Computed values

PET-OMat-S (machine-learned potential) run on Ta5W4Ni (P4/mmm) finished: unit cell volume (10 atoms) = 166.2 Å³
r2SCAN meta-GGA run on Heusler Ru2NbGa (Fm-3m, No. 225) finished: unit cell volume (16 atoms) = 233.4 Å³